YVOSe2 (space group C2/m)
functional: r²SCAN
net moment per formula unit: 2.0 μB

In2(CN2)3 (space group P321)
functional: r²SCAN
net magnetic moment per formula unit: 0.00 μB

Ra2CaO3 (space group P-3m1)
functional: r²SCAN
net magnetic moment: 0.00 μB/formula unit

2H-lanthanum(II) bromide
functional: r²SCAN+rVV10
net magnetic moment per formula unit: 0.00 μB

LiRaIr (space group P63/mmc)
functional: r²SCAN
total magnetic moment: 0.00 μB/formula unit

SrAlSbTe4 (space group P21/c)
functional: r²SCAN
total spin moment per formula unit: 0.00 μB

Rb2Cr3Se4 (space group Cm)
functional: r²SCAN
remark: the magnetic order is undecided
net magnetic moment per formula unit: 0.00 μB

PdSiSe3 (space group P4212)
functional: rev-vdW-DF2
net magnetic moment: 0.00 μB/formula unit

Fe2Co4GaSi (space group P4/mmm)
functional: r²SCAN
total magnetic moment: 11.00 μB/formula unit

MgScAlO4 (space group R3m)
functional: r²SCAN
net magnetic moment per formula unit: 0.00 μB

ThAuSi (space group P-6m2)
functional: GGA-PBE
net magnetic moment: 0.00 μB/formula unit

Sr3AlO (space group Pm-3m)
functional: r²SCAN+rVV10
total magnetic moment: 0.00 μB per formula unit

Cu2CdGeTeS3 (space group Cm)
functional: r²SCAN
total spin moment: 0.00 μB/formula unit

V2IrCo (space group R-3m)
functional: HSE12s
remark: not the ground state
total spin moment: 3.55 μB per formula unit

InGe3N3 (space group P21/m)
functional: r²SCAN
net magnetic moment: 0.00 μB per formula unit

anduoite (ruthenium diarsenide)
functional: r²SCAN
total magnetic moment: 0.00 μB per formula unit

Co4Rh (space group I4/m)
functional: LDA
magnetic moment per formula unit: 6.08 μB

Cu4Al3Sb(SO4)8 (space group C2/m)
functional: r²SCANh
net moment: 0.00 μB/formula unit

TiV2Mo2 (space group Cmcm)
functional: r²SCAN
magnetic moment per formula unit: 0.26 μB

C6H2N2TeBr2 (space group P21/c)
functional: r²SCAN
magnetic moment per formula unit: 0.00 μB

Ba2InGaO5 (space group Imma)
functional: r²SCAN
total magnetic moment: 0.00 μB/formula unit

Ta2CrMn2V (space group C2/m)
functional: GGA-PBEsol
remark: another spin order may be lower
magnetic moment: 1.25 μB/formula unit

Cu3Co (space group Cmmm)
functional: GGA-PBE
remark: another spin order may be lower
magnetic moment per formula unit: 1.38 μB

TlW2O6 (space group Cmmm)
functional: r²SCAN
net magnetic moment per formula unit: 0.00 μB